Computed values

When TlSmTe2 in R-3m is calculated with r2SCAN+rVV10 (remark: 4f moments left out), the total magnetic moment per formula unit is 0.00 μB.
We ran LDA on FePt2Ni in P4/mmm and found that its net magnetic moment is 4.55 μB per formula unit.
When SrSc2(SeO3)4 in P-1 is calculated with r2SCANh, the total spin moment is 0.00 μB/formula unit.
When V2O3(OH)2 in C2/m is calculated with r2SCAN+rVV10, the net moment per formula unit is 2.00 μB.
We ran GGA-PBEsol on rhombohedral Cr2S3 in R-3 (remark: not the ground state) and found that its total spin moment per formula unit is 6.00 μB.
We ran r²SCAN on FeGa2Al6 in P4/nbm and found that its magnetic moment is 0.00 μB/formula unit.
When VW2NbS8 in Pmm2 is calculated with r2SCAN+rVV10 (remark: other calculations of this phase find no net moment), the magnetic moment is 1.80 μB/formula unit.
We ran r²SCAN on EuAu2GaAl in P4/nmm and found that its magnetic moment per formula unit is 0.00 μB.
When HfMn4P2 in Pmn21 is calculated with GGA-PBE, the total spin moment is 0.00 μB/formula unit.
When RbFe(CO3)2 in R-3 is calculated with r2SCAN+U, the total spin moment per formula unit is 0.00 μB.
We ran GGA-PBEsol on Mn2SnF6 in P-31m (remark: other calculations of this phase find no net moment) and found that its net magnetic moment per f.u. is 10.00 μB.
When Al3RuO6 in R-3c is calculated with r²SCAN, the magnetic moment is 0.00 μB per formula unit.
We ran r2SCAN+rVV10 on CsHg2NbMo2Te2Se4 in Cm and found that its magnetic moment per formula unit is 0.00 μB.
We ran r2SCAN+rVV10 on CsAuIBr2 in I4/mmm and found that its net moment per formula unit is 0.00 μB.
We ran r²SCAN on Cr2Rh9Pt in P-1 and found that its total spin moment per formula unit is 0.00 μB.
When NbO(PO4) (niobium oxyphosphate) in P4/nmm is calculated with HSE06, the net magnetic moment is 0.00 μB per formula unit.